Q: What does r2SCAN+rVV10 with HSE06 band edges give for sulfur on the phosphorus site (S_P) in orthorhombic SiP (4a site, fractional coordinates 0, 0.0, 0.64, growth limit where the defect forms most readily)?
A: The ΔEf(q = +1) with the Fermi energy at the VBM is 0.04 eV, the ΔEf(q = 0) with the Fermi energy at the VBM is 1.71 eV and the ΔEf(q = -1) with the Fermi energy at the VBM is 3.08 eV.